Simulation summary

We ran r²SCAN on CaLaPt2Zn4 (Amm2) and found that its V_zz at the Ca nucleus is 2.95 ×10²¹ V/m², its EFG asymmetry (Ca) is 0.93, its Ca quadrupolar coupling constant C_Q (absolute value) is 2.91 MHz, its highest ν_NQR(Ca) is 0.566 MHz, its V_zz at the La nucleus is 6.64 ×10²¹ V/m² and its EFG asymmetry (La) is 0.03.
When C6H10N8O12Sr (C2/c) is calculated with r2SCAN+rVV10, the NN O–H separation is 0.97 Å, the NN C–H separation is 1.08 Å, the NN O–N separation is 1.22 Å, the NN C–N separation is 1.33 Å and the NN Sr–O separation is 2.63 Å.
When Ag2InGaTe4 (I-4) is calculated with r²SCAN, the epitaxial strain on germanium (001) at the optimal symmetry-conserving lattice match is 11.9 %, the minimal coincident interface area (MCIA) with Ge(001) at 2% tolerance is 80 Å², the misfit strain for the best simple symmetry-preserving match to Ge(001) is 11.89 % and the epitaxial strain on Ge(001) (best simple match) is 11.9 %.
We ran GGA-PBEsol on MgPt2Al (I4/mmm) and found that its density of states within about 0.2 eV of the Fermi energy is 0.239 states/eV per atom, its mean Fermi velocity ⟨v_F⟩ is 9.906 10⁵ m/s, its arithmetic mean of the Voigt and Reuss shear moduli is 68.00 GPa, its polycrystalline Young's modulus (Hill) is 180.4 GPa, its C11 is 235.8 GPa and its C12 is 140.2 GPa.
When YPd2Ge2 (I4/mmm) (+1% uniaxial strain along [100], other dimensions held) is calculated with HSE, the softest optical mode frequency at q = 0 (negative if unstable) is 77.66 1/cm.
When ZnTe(110) [F-43m] on top of AgAlSe2(101) [I-42d] is calculated with r2SCAN+rVV10 with HSE06 band edges, the E_v(ZnTe) - E_v(AgAlSe2) is 0.454 eV and the E_c(ZnTe) - E_c(AgAlSe2) is 0.176 eV.
When the (11-1) surface plane of Ag2PbO2 (silver plumbite) (C2/c) (terminated by a half layer of Ag, with PbO beneath) is calculated with r²SCAN, the surface energy is 0.61 J/m².
We ran r²SCAN on Na2BSO4F3 (P-1) (at 300 K) and found that its phonon thermal conductivity is 1.1 W m⁻¹ K⁻¹, its lattice thermal conductivity κ_pure of isotopically pure material is 1.1 W m⁻¹ K⁻¹, its lattice contribution to the thermal conductivity with 100 nm grains is 1.0 W m⁻¹ K⁻¹, its lattice contribution to the thermal diffusivity is 0.45 mm²/s and its isochoric heat capacity Cv is 2.38 MJ/(m³ K).
We ran AM05 on NbMo5PtAl (Pmm2) and found that its density of states within about 0.2 eV of the Fermi energy is 0.889 states/eV per atom.
We ran r²SCAN on Zr2VIr3 (P63/mmc) and found that its unscreened Drude plasma energy is 3.11 eV, its minimum unscreened ħω_p over polarizations is 2.50 eV, its lowest plasmon energy is 16.34 eV, its absorptance averaged over the solar spectrum in the opaque limit is 39 %, its luminous transmittance of a 10 nm thick film is 14 % and its width of the hyperbolic frequency range is 0.00 eV.
When Ba2HfZrO6 (Fm-3m) (-3% biaxial strain in the (001) plane) is calculated with GGA-PBEsol, the softest optical mode frequency at q = 0 (negative if unstable) is -133.4 1/cm.
When a neutral Y vacancy (next to 3 Sb and 3 Te) in Y8SnSb3Te4 (R-3m) (32-atom cell, from the pure elements) is calculated with PET-OMAD-S (machine-learned potential), the ΔE_f is 2.29 eV.